Computed values

With r2SCAN, we obtain for a randomly mixed alloy of Ag3Sn0.25Sb0.75 in #59 a heat of mixing of 0.1 meV per atom, an alloy interaction parameter of 0.001 eV per shared site, a density of 9.56 g/cm3 and a unit-cell volume increase over the Vegard value of 0.0 %.

With r2SCAN, we obtain for Pa2AgAl3 in #194 a Pa 6d orbital occupancy per atom of 3.3, an occupied Pa 6d band centre relative to EF of -2.49 eV, a Pa 5f orbital occupancy per atom of 1.7, an occupied Pa 5f band centre relative to EF of -0.85 eV, an Ag 4d orbital occupancy per atom of 9.6 and an occupied Ag 4d band centre relative to EF of -5.73 eV.

With r2SCAN+rVV10 with HSE06 band edges, we obtain for orthorhombic Bi2S3(100) on top of tetragonal CdSnP2(110) a valence band offset of Bi2S3 with respect to CdSnP2 of -1.31 eV.

Calculations on RbFe(SO4)2 in #147 with HSE06 yield a clamped-ion dielectric permittivity ε(∞) of 2.73, a refractive index n of 1.65, a double refraction of 0.064, an optical reflectivity at photon energies below Eg of 0.060 and an electronic polarizability of 14.9 Å³ per formula unit.

Calculations on VPt2 deposited on SiGe(110) with r2SCAN with HSE06 band edges (remark: this method failed its lab check) yield a ΦBn of 0.93 eV and a ΦBp of 0.11 eV.

Calculations on the (100) surface of LaScP in I4/mmm (8.3 Å film) with r2SCAN yield a surface energy σ of 1.05 J m⁻².

Calculations on CdNbPd2 in P4/mmm with BEEF-vdW yield a softest optical mode frequency at q = 0 (negative if unstable) of 88.40 cm-1.

With r2SCAN, we obtain for Na2HTeSO5F3 in #14 a bulk-to-shear modulus ratio of 2.24, a longitudinal sound velocity of 3.96 km/s, a speed of sound (transverse waves) of 2.09 km/s, a mean sound velocity vm of 2.34 km/s, a Debye temperature TD of 300 K and a minimum phonon thermal conductivity of 0.84 W m-1 K-1.